## YBO2Se (Cmc2_1), at T = 300 K
DFT-r2SCAN results
100 × F_cubic/F_harmonic at classical thermal displacements: 13

## MoAl12 (Im-3), at 300 K
DFT-r2SCAN results
100 × F_cubic/F_harmonic at classical thermal displacements: 18
percent of heat-carrying phonon scattering due to four-phonon processes: 7
coherences' conductivity κC as a percentage of total lattice thermal conductivity: 9

## melilite-type Y2Be2SiO7, at T = 300 K
DFT-r2SCAN results
100 × F_cubic/F_harmonic at classical thermal displacements: 14
percent of heat-carrying phonon scattering due to four-phonon processes: 5
coherences' conductivity κC as a percentage of total lattice thermal conductivity: 8

## PuF5 (I4/m), at 300 K
r2SCAN+rVV10 results
100 × F_cubic/F_harmonic at classical thermal displacements: 18
percent of heat-carrying phonon scattering due to four-phonon processes: 26
coherences' conductivity κC as a percentage of total lattice thermal conductivity: 15

## olivine-type NaHoGeO4, at T = 600 K
DFT-r2SCAN results
100 × F_cubic/F_harmonic at classical thermal displacements: 22
percent of heat-carrying phonon scattering due to four-phonon processes: 10
coherences' conductivity κC as a percentage of total lattice thermal conductivity: 17

## K6MnSe4 (P6_3mc), at T = 300 K
r2SCAN+rVV10 results
100 × F_cubic/F_harmonic at classical thermal displacements: 26
percent of heat-carrying phonon scattering due to four-phonon processes: 9
coherences' conductivity κC as a percentage of total lattice thermal conductivity: 19

## ordered Mg0.5Cd0.5SnP2 (I-4), at T = 600 K
r2SCAN+rVV10 results
100 × F_cubic/F_harmonic at classical thermal displacements: 25
percent of heat-carrying phonon scattering due to four-phonon processes: 25
coherences' conductivity κC as a percentage of total lattice thermal conductivity: 2

## Mn2ZrSnO6 (R3), at 300 K
r2SCAN+U results
100 × F_cubic/F_harmonic at classical thermal displacements: 15
percent of heat-carrying phonon scattering due to four-phonon processes: 8
coherences' conductivity κC as a percentage of total lattice thermal conductivity: 6

## AgBiW2O8 (I-4), at 300 K
DFT-r2SCAN results
100 × F_cubic/F_harmonic at classical thermal displacements: 15
percent of heat-carrying phonon scattering due to four-phonon processes: 16
coherences' conductivity κC as a percentage of total lattice thermal conductivity: 45

## Sr3PtO6 (R-3), at T = 300 K
DFT-r2SCAN results
100 × F_cubic/F_harmonic at classical thermal displacements: 16
percent of heat-carrying phonon scattering due to four-phonon processes: 4
coherences' conductivity κC as a percentage of total lattice thermal conductivity: 6

## PrNbO4 (C2/c), at 300 K
DFT-r2SCAN results
100 × F_cubic/F_harmonic at classical thermal displacements: 14
percent of heat-carrying phonon scattering due to four-phonon processes: 19
coherences' conductivity κC as a percentage of total lattice thermal conductivity: 11

## AuAl5Te8 (P-42m), at T = 600 K
r2SCAN+rVV10 results
100 × F_cubic/F_harmonic at classical thermal displacements: 27
percent of heat-carrying phonon scattering due to four-phonon processes: 29
coherences' conductivity κC as a percentage of total lattice thermal conductivity: 28

## Rb2LiVO4 (Cmc2_1), at T = 300 K
DFT-r2SCAN results
100 × F_cubic/F_harmonic at classical thermal displacements: 17

## Cr4GeS8 (F-43m), at T = 600 K
DFT-r2SCAN results
100 × F_cubic/F_harmonic at classical thermal displacements: 23
percent of heat-carrying phonon scattering due to four-phonon processes: 5
coherences' conductivity κC as a percentage of total lattice thermal conductivity: 4

## CaAlSiN3 (P2_1), at T = 300 K
DFT-r2SCAN results
100 × F_cubic/F_harmonic at classical thermal displacements: 12
percent of heat-carrying phonon scattering due to four-phonon processes: 3
coherences' conductivity κC as a percentage of total lattice thermal conductivity: 1

## ordered CuGa0.5Al0.5Te2 (I-42m), at T = 600 K
r2SCAN+rVV10 results
100 × F_cubic/F_harmonic at classical thermal displacements: 29
percent of heat-carrying phonon scattering due to four-phonon processes: 28
coherences' conductivity κC as a percentage of total lattice thermal conductivity: 2

## La2ZnS4 (Pnma), at T = 600 K
r2SCAN+rVV10 results
100 × F_cubic/F_harmonic at classical thermal displacements: 30
percent of heat-carrying phonon scattering due to four-phonon processes: 16
coherences' conductivity κC as a percentage of total lattice thermal conductivity: 22

## CdIn2Se4 (I-42m), at 300 K
r2SCAN+rVV10 results
100 × F_cubic/F_harmonic at classical thermal displacements: 21
percent of heat-carrying phonon scattering due to four-phonon processes: 14
coherences' conductivity κC as a percentage of total lattice thermal conductivity: 2

## BaGe(AsO4)2 (C2/m), at 600 K
DFT-r2SCAN results
100 × F_cubic/F_harmonic at classical thermal displacements: 20
percent of heat-carrying phonon scattering due to four-phonon processes: 24
coherences' conductivity κC as a percentage of total lattice thermal conductivity: 30

## Cu2ZnMnS4 (I-42m), at 300 K
DFT-r2SCAN results
100 × F_cubic/F_harmonic at classical thermal displacements: 25
percent of heat-carrying phonon scattering due to four-phonon processes: 22
coherences' conductivity κC as a percentage of total lattice thermal conductivity: 1

## Rb4ThO4 (C2/m), at T = 300 K
DFT-r2SCAN results
100 × F_cubic/F_harmonic at classical thermal displacements: 21
percent of heat-carrying phonon scattering due to four-phonon processes: 8
coherences' conductivity κC as a percentage of total lattice thermal conductivity: 7

## CsTmZnSe3 (Cmcm), at T = 600 K
r2SCAN+rVV10 results
100 × F_cubic/F_harmonic at classical thermal displacements: 29
percent of heat-carrying phonon scattering due to four-phonon processes: 22
coherences' conductivity κC as a percentage of total lattice thermal conductivity: 13

## Cu3VTe3S (R3m), at T = 300 K
DFT-r2SCAN results
100 × F_cubic/F_harmonic at classical thermal displacements: 19
percent of heat-carrying phonon scattering due to four-phonon processes: 10
coherences' conductivity κC as a percentage of total lattice thermal conductivity: 1

## YBi2O4Br (P4/mmm), at T = 600 K
DFT-r2SCAN results
100 × F_cubic/F_harmonic at classical thermal displacements: 21
percent of heat-carrying phonon scattering due to four-phonon processes: 18
coherences' conductivity κC as a percentage of total lattice thermal conductivity: 10

## LaB2O4Cl (P-1), at T = 300 K
DFT-r2SCAN results
100 × F_cubic/F_harmonic at classical thermal displacements: 13
percent of heat-carrying phonon scattering due to four-phonon processes: 11
coherences' conductivity κC as a percentage of total lattice thermal conductivity: 7